First-principles data

Within r2SCAN, Ta2MoH2 in I4/mmm is found to have a cell volume V (Z = 2) of 114.2 Å³.